Simulation summary

At the PBEsol level, NbN on 1.4 nm HfO2 and 0.8 nm SiO2, oxygen plane with 3 N, contact plane with 2 Hf and 2 Ti, second plane with 4 C shows a work of separation of 7.18 J/m².